First-principles data

According to r2SCAN meta-GGA, Hf2Fe5B4 (space group Fmmm, No. 69) has an EFG V_zz (Hf) of 6.59 ×10²¹ V/m², a hafnium electric field gradient (EFG) asymmetry parameter of 0.21, an absolute value of eQV_zz/h at the hafnium nucleus of 537 MHz, a frequency of the uppermost Hf NQR line of 115 MHz, an EFG V_zz (B) of 1.27 ×10²¹ V/m² and a boron electric field gradient (EFG) asymmetry parameter of 0.73.
According to r2SCAN meta-GGA, Na3La2(BO3)3 (space group Amm2) has an atomic volume of 12 Å^3/atom.
At the HSE06 hybrid DFT level, In2AlGaPAs3 (space group Cm, No. 8) (remark: without LO-TO splitting) shows an ω_max(Γ) of 389 cm⁻¹.
According to r²SCAN+U, LiCaMoF6 (space group P4_2nm, No. 102) has an average QTAIM atomic volume of Li of 3.3 Å^3, an average QTAIM atomic volume of Ca of 11.6 Å^3, an average QTAIM atomic volume of Mo of 13.0 Å^3 and an average QTAIM atomic volume of F of 15.4 Å^3.
At the r2SCAN meta-GGA level, Zr4Ge5As (space group Cmcm, No. 63) shows a crystallographic density D_x of 7.13 g/cc, a cohesive energy of 5.28 eV atom⁻¹ and a density of states at the Fermi level of 0.275 per eV per atom.
At the r2SCAN meta-GGA level, double perovskite Eu2HoTaO6 shows a formation energy of -3.5 eV atom⁻¹.
According to DFT (PBEsol), NiCN2 (space group P-6m2, No. 187) (under 4 GPa pressure) has a largest normal-mode wavenumber at the simulation cell's Brillouin-zone center of 1965 cm⁻¹ and a maximum site-projected spin moment of 0.000 μB.
According to r2SCAN meta-GGA, Pd5Zn (space group R32) has an average QTAIM atomic volume of Pd of 15.4 Å^3 and an average QTAIM atomic volume of Zn of 11.3 Å^3.
At the r2SCAN meta-GGA level, La21Mn8C12Sb7 (space group Fm-3m, No. 225) shows a maximum spin moment within an atomic sphere of 2.38 μB.
At the MEAM (force field) level, Cr3FeCo4 (space group Pmm2, No. 25) shows a relative energy E_rel (reference: Fmm2 ordering) of -0.872 meV atom⁻¹.
At the r²SCAN+U level, Sr3Fe2O7 (space group I4/mmm, No. 139) (remark: may be too low, without LO-TO splitting) shows a highest phonon frequency ω_max of 570 cm⁻¹.
At the HSE06 hybrid DFT level, FrTl5Br6 (space group C2/m) shows a computed energy band gap of 3.3 eV.
At the r²SCAN with HSE06 band edges level, Mg incorporated on the Ga sublattice (MgGa) in Ag2GaAlS4 (space group I-4, No. 82) (under the most favorable growth conditions for the defect) (remark: further charges may be stable) shows a defect formation energy of the 0 charge state for E_F at the valence band edge of 0.87 eV and a defect formation energy of the -1 charge state for E_F at the valence band edge of 1.47 eV.
At the DFT (PBEsol) level, BaIrF6 (space group R-3m, No. 166) (under biaxial strain of +1.5% in the (11-20) plane, other dimensions fixed) shows a lowest zone-centre optic mode frequency (negative when imaginary) of 21.41 cm⁻¹.
According to r2SCAN meta-GGA, Nb2Co2GaSb (space group I-42d) has a splitting of the top two valence bands of 0.00 eV.
In experiments on HfC (Fm-3m), the formation enthalpy is -230.1 kJ/mol, or -1.192 eV/atom (298 K). According to HSE06 hybrid DFT, rock-salt HfC (space group Fm-3m) has a formation energy of -1.0 eV atom⁻¹.
According to PBEsol+DMFT at 600 K with a fixed double counting, paramagnetic, PrMn2Si2 (space group I4/mmm, No. 139) (remark: 4f levels left out; 4f moments left out) has a charge gap of the paramagnetic DMFT solution of 0.0 eV, a largest single-axis instantaneous local moment from dynamical mean-field theory of 3.25 μB and a largest long-lived local moment of the paramagnet along a single axis from dynamical mean-field theory of 2.93 μB.
At the HSE06 hybrid DFT level, CdZnTe2(11-1) surface (space group Cm, No. 8) (CdZnTe2-terminated, with CdZnTe2 beneath, from the bulk band edges) shows a conduction band minimum below the vacuum level of 3.9 eV.
At the HSE06 hybrid DFT level, Sr2HfZrAs4 (space group P2/m, No. 10) shows a bandgap calculated with spin–orbit coupling (SOC) of 0.00 eV.
At the G0W0@HSE06 (with r²SCAN's spin-orbit coupling added) level, α-Zn2V2O7 (space group C2/c, No. 15) (start: HSE06) shows a smallest direct quasiparticle gap from G0W0 on top of HSE06, including SOC of 5.26 eV and a difference between the lowest direct and fundamental band gaps (E_dir − E_g) from G₀W₀ on top of HSE06, including SOC of 0.10 eV.
According to HSE06 hybrid DFT, AgMgAlF6 (space group P-31c, No. 163) has a computed smallest direct band-gap energy E_g,dir of 5.14 eV and a bandgap calculated with spin–orbit coupling (SOC) of 5.05 eV.
At the G0W0@r²SCAN level, ScMoSi (space group P4/nmm, No. 129) (start: r²SCAN) shows a G0W0 electron lifetime at 2 eV of 5.6 fs, a hot-electron inelastic mean free path at 2 eV calculated with G0W0 of 1.7 nm, a τ_h at 2 eV (G₀W₀) of 7.3 fs, a hole IMFP at 2 eV (G0W0) of 2.3 nm and a hot-electron inelastic mean free path at 5 eV calculated with G0W0 of 0.4 nm.
At the r2SCAN meta-GGA level, La2Mn3CuGe4 (space group P-4m2) shows a Cu 3d orbital occupancy per atom of 9.7, a band center ε_3d − E_F of occupied Cu states of -3.33 eV, a Ge 4s orbital occupancy per atom of 1.4, a band center ε_4s − E_F of occupied Ge states of -9.02 eV, a Ge 4p orbital occupancy per atom of 3.2 and a band center ε_4p − E_F of occupied Ge states of -2.99 eV.
According to PET-OMAD-S (machine-learned potential), BaPtZnIn (space group R3m) has a formation energy of -0.5 eV atom⁻¹.
According to r2SCAN meta-GGA, VNbMoP3 (space group R3) (+1.6% biaxial strain in the (0001) plane) has a density of states within about 0.2 eV of the Fermi energy of 0.474 states/eV per atom, a ΔE vs. the undeformed cell of 6.118 meV atom⁻¹ and a mean in-plane stress σ_∥ (positive = tensile) of 4.283 GPa.
At the r²SCAN+rVV10 level, C9H18N2O3S (space group P-1, No. 2) shows an average QTAIM atomic volume of C of 9.6 Å^3, an average QTAIM atomic volume of H of 6.2 Å^3, an average QTAIM atomic volume of O of 17.3 Å^3, an average QTAIM atomic volume of N of 11.1 Å^3 and an average QTAIM atomic volume of S of 5.1 Å^3.
At the r2SCAN meta-GGA level, CuInAl4S8 (space group R3m) (at 300 K) shows a cubic force at classical thermal amplitudes (% of harmonic) of 17, a percentage contribution of four-phonon processes to the scattering of heat-carrying phonons of 6 and a percentage contribution of tunneling to thermal conductivity of 7.
According to r2SCAN meta-GGA, Mg8Zn (space group I4/mmm, No. 139) has a plasma frequency ω_p of 7.71 eV, an rms Fermi velocity ⟨v_F²⟩^(1/2) of 10.9 ×10⁵ m/s, a resistivity–mean free path product (ρλ) of 9.38 ×10⁻¹⁶ Ω m², a minimum plasma energy ħω_p of 7.58 eV, a highest plasma frequency ω_p in any direction of 7.94 eV and a resistivity × MFP along the best axis of 8.92 ×10⁻¹⁶ Ω m².
At the r²SCAN+rVV10 level, SrCdCl4 (space group I4_1/a, No. 88) shows an electron effective mass m* of 0.48 m_e.
At the r²SCAN+rVV10 level, C7H4Ag2O6S (space group P-1, No. 2) shows an average Bader charge of Ag of 0.72 e, an average Bader charge of H of 0.23 e, an average Bader charge of C of 0.30 e, an average Bader charge of O of -1.30 e and an average Bader charge of S of 3.38 e.
At the r2SCAN meta-GGA level, Ba3WO6 (space group Fm-3m, No. 225) shows a splitting of the top two valence bands of 0.00 eV.
At the r2SCAN meta-GGA level, ZrFeCo4Al2(100) surface (space group P4/mmm, No. 123) shows a surface energy γ of 2.2 J/m².